DFT results

Formula	Symmetry	Functional	Result
Si3GeSn2	P3m1	r2SCAN meta-GGA	unit cell volume (6 atoms) 151.5 Å³; volume per atom 25.24 Å³
BaSeS	Cmcm	r2SCAN+D3(BJ)	unit cell volume (Z = 4) 363.0 Å³
Y6CSe5	C2/m	r2SCAN meta-GGA	unit cell volume 548.3 Å³; number of formula units Z 2; volume per atom 22.84 Å³
InNiPdTi	F-43m	MACE-MPA-0 (machine-learned potential)	unit cell volume (16 atoms) 251.1 Å³
Ni2HgMgO4	P-3m1	r2SCAN+U	unit cell volume 87.36 Å³; number of atoms in the cell 8; volume per atom 10.92 Å³
GaZnNi	Pmmm	DFT-LDA	unit cell volume 42.65 Å³; number of formula units Z 1; volume per atom 14.22 Å³
ZrS2Cl2	C2/m	DFT (PBE)	unit cell volume (Z = 4) 570.0 Å³; volume per atom 28.50 Å³
Rb2PtI6	Fm-3m	r2SCAN+rVV10	unit cell volume (Z = 4) 1397 Å³
Co	R-3m	MEAM (force field)	unit cell volume (hexagonal axes, 39 atoms) 443.5 Å³; volume per atom 11.37 Å³
Co4Ni2Al9	R3	DFT (PBEsol)	unit cell volume (hexagonal axes, Z = 3) 601.8 Å³; volume per atom 13.37 Å³
InMg2	P-62m	r2SCAN meta-GGA	unit cell volume (Z = 3) 205.3 Å³; volume per atom 22.81 Å³
Ga2Ni8P	Immm	r2SCAN meta-GGA	unit cell volume (22 atoms) 247.7 Å³
AlB2-type MgB2	P6/mmm	SevenNet-0 (machine-learned potential)	unit cell volume (3 atoms) 28.82 Å³
rutile-type WO2	-	r2SCAN meta-GGA	unit cell volume 66.53 Å³; number of formula units Z 2
Al3Pd4Ge	R3	r2SCAN meta-GGA	unit cell volume (hexagonal axes, 24 atoms) 349.9 Å³
IrScBiO6	P321	r2SCAN+rVV10	unit cell volume 343.4 Å³; number of formula units Z 3
In4Sr	I4/m	DFT (PBEsol)	unit cell volume 274.5 Å³; number of atoms in the cell 10
La2AlP3	Pnma	r2SCAN meta-GGA	unit cell volume 567.6 Å³; number of atoms in the cell 24
ScNi2	Fd-3m	DFT (PBEsol)	unit cell volume (24 atoms) 316.2 Å³
Bi2MnY	P4/nmm	r2SCAN meta-GGA	unit cell volume 211.0 Å³; number of formula units Z 2; volume per atom 26.38 Å³
NiPdCo2Ru4	Amm2	DFT (PBEsol)	unit cell volume (Z = 2) 198.6 Å³; volume per atom 12.41 Å³
ThNd2S5	Pnma	r2SCAN meta-GGA	unit cell volume 757.1 Å³; number of atoms in the cell 32
AlCr6Ge	Pm-3	MACE-MPA-0 (machine-learned potential)	unit cell volume (Z = 1) 96.93 Å³
Ni2Ca5Sr3S12	R32	DFT (PBEsol)	unit cell volume (hexagonal axes) 1396 Å³; number of atoms in the cell 66